B6 Sc2 Ti1 (P6/mmm) | r²SCAN | interband ε$_2$ at 3 eV 12 | interband ε$_2$ at 5 eV 7.7
MgCu2Te2 (R-3m) | GGA-PBEsol (remark: without LO-TO splitting) | ω$_{max}$(Γ) 283 1/cm
Sc4P3Se (Cmmm) | r²SCAN | shear modulus 70.8 GPa | elastic modulus 172 GPa | Poisson's coefficient ν 0.21 | density ρ 3.82 g/cm³ | modulus of hydrostatic compression 100 GPa | universal anisotropy index (5G_V/G$_R$ + K$_V$/K$_R$ − 6) 0.30
Sr4Zr3PbO12 (P-1) | mBEEF (remark: doubtful: it includes the strain energy of another functional's geometry) | formation energy -3.2 eV per atom
Cu1 Pd5 Sb1 (P4/mmm) | r²SCAN | small-sphere absorption in water over the 400–700 nm range 18 μm²/μm³ | small-sphere absorption in water over the 700–1350 nm range 5.3 μm²/μm³
B1 Cr1 Zr1 (P4/nmm) | r²SCAN | real relative permittivity (n² − k²) at 633 nm -2.9 | optical dielectric constant (imaginary part, 633 nm) 30
Cd1 O1 S1 Sr1 (P6$_3$mc) | HSE | calculated band gap E$_g$ 3.0 eV
Fe1 O6 Sr2 Ti1 (Fm-3m) | r2SCAN+U | net magnetic moment μ 0.0 Bohr magnetons per atom
P3 S4 Y8 (C2/m) | r²SCAN | real relative permittivity (n² − k²) at 633 nm -2.0 | optical dielectric constant (imaginary part, 633 nm) 4.3
S1 Se3 Sn2 (P-1) | HSE06 with spin–orbit coupling | undoped electrical conductivity over relaxation time at 600 K 0.00044 ×10¹⁸ per Ω m s | undoped electrical conductivity over relaxation time at 900 K 0.027 ×10¹⁸ per Ω m s
Sr$_2$Nb$_2$O$_7$(010) deposited on KNbO$_3$(010) | r2SCAN+rVV10 with HSE06 band edges | barrier height for holes going from Sr$_2$Nb$_2$O$_7$ to KNbO$_3$ -0.0960 eV | barrier height for electrons going from KNbO$_3$ to Sr$_2$Nb$_2$O$_7$ 0.666 eV
Ir4 Ni5 (I4/mmm) | r²SCAN | d ln μ/d ln V of the magnetic moment μ 3.34 | modulus of hydrostatic compression 273 GPa